Computed values

Q: What does r²SCAN+rVV10 give for a bilayer of FeO(OH) (remark: this method failed a lab check: normal stiffness)?
A: The layer-breathing force constant per unit area (K$_z$) is 195.1 GPa/nm.

Task: estimate the r²SCAN+rVV10 result for a bilayer of HfS$_3$.
Answer: layer-breathing force constant per unit area (K$_z$) 64.7 GPa/nm, in-plane interlayer spring constant per unit area (k$_∥$) 19.6 GPa/nm and spacing between the closest atomic planes of the two layers 3.04 Å

Task: estimate the r²SCAN+rVV10 result for a bilayer of FeGa$_2$S$_4$.
Answer: layer-breathing force constant per unit area (K$_z$) 46.8 GPa/nm, in-plane interlayer spring constant per unit area (k$_∥$) 12.0 GPa/nm and spacing between the closest atomic planes of the two layers 3.19 Å

Q: What does r²SCAN+rVV10 give for bilayer Nb3Br8 (remark: this method failed a lab check: normal stiffness)?
A: The layer-breathing force constant per unit area (K$_z$) is 48.5 GPa/nm.

Q: What does r²SCAN+rVV10 give for a bilayer of AcTe$_3$?
A: The layer-breathing force constant per unit area (K$_z$) is 43.1 GPa/nm, the in-plane interlayer spring constant per unit area (k$_∥$) is 11.7 GPa/nm and the spacing between the closest atomic planes of the two layers is 3.758 Å.